First-principles data

1. LaOSbZn in No. 166: r²SCAN shifted to the HSE06 gap long-wavelength refractive index 3.14, high-frequency dielectric constant ε∞ 9.83, n at 589 nm 3.80, long-wavelength birefringence 0.104, 589 nm birefringence 0.198, direct absorption edge (α = 1 μm⁻¹) 1.47 eV
2. CoF9Ni2Tl3 in No. 164: HSE06 theoretical band-gap energy 4.54 eV
3. CaMg3N4Si (110) in No. 88, outermost layer N, subsurface Ca, Ca and N, from the bulk band edges: r2SCAN surface ionization energy 4.06 eV
4. GaPt7 in No. 225: HSE06 (remark: doubtful) average DOS within approximately ±0.2 eV of the Fermi level 0.922 states/eV per atom
5. YFeNi4 in Cmmm, (001) surface, ending in YNi2 over FeNi2: r2SCAN workfunction 4.13 eV
6. HgIn2Te2 in No. 11: r²SCAN+rVV10 5d orbital population per Hg atom (occupied states) 9.9, Hg 5d-band center vs. EF (occupied states) -7.20 eV, 5s orbital population per In atom (occupied states) 1.5, In 5s-band center vs. EF (occupied states) -4.92 eV, 5p orbital population per In atom (occupied states) 1.7, 5s orbital population per Te atom (occupied states) 1.7
7. Bi2OS2 in No. 129, sulfur monovacancy, growth environment most conducive to this defect, lattice site 2c (0.25, 0.25, 0.81): r²SCAN+rVV10 with HSE06 band edges formation energy at the VBM for charge state +2 -1.05 eV, formation energy at the VBM for charge state 0 1.22 eV
8. K3RuO4F in I4/mcm: r2SCAN ΔE_hull 29 meV/atom, E_coh 4.14 eV atom⁻¹, density ρ 3.20 g/cm3
9. CH5MnO4P in No. 62: r²SCAN+rVV10 average Bader volume per Mn atom 10.1 Å^3, average Bader volume per H atom 5.2 Å^3, average Bader volume per C atom 13.0 Å^3, average Bader volume per P atom 3.4 Å^3, average Bader volume per O atom 15.8 Å^3
10. ErTeF in P4/nmm: r2SCAN magnetic moment 0.92 Bohr magnetons per atom
11. CdCu2GeS2Te2 in No. 5, fluorine substitutional on sulfur, in the growth limit that most favours this defect: r²SCAN with HSE06 band edges formation energy at the VBM for charge state +1 0.69 eV, formation energy at the VBM for charge state -1 1.95 eV
12. CuScSe3Sr in No. 63: r2SCAN average Bader volume per Sr atom 19.0 Å^3, average Bader volume per Cu atom 13.7 Å^3, average Bader volume per Sc atom 10.8 Å^3, average Bader volume per Se atom 30.9 Å^3
13. Pt2SbSe3 in P-3m1: r2SCAN density of states at the Fermi level with spin-orbit coupling 0.31 per eV per atom
14. non-crystalline zirconium titanium tantalum oxide (Ti/(Zr+Ti+Ta) = 0.25, Ta/(Zr+Ti+Ta) = 0.08): r²SCAN+rVV10 (remark: a learned potential made the glass) density ρ 5.47 g/cm3
15. Ba3IrMn2O9 in No. 166: r2SCAN magnetic moment 0.00 Bohr magnetons per atom
16. H4Na2O7Te2 in No. 2: r2SCAN second-order elastic constant C24 1.6 GPa, second-order elastic constant C25 4.8 GPa, second-order elastic constant C26 -0.6 GPa, second-order elastic constant C34 -5.2 GPa, second-order elastic constant C35 7.1 GPa, second-order elastic constant C36 -1.6 GPa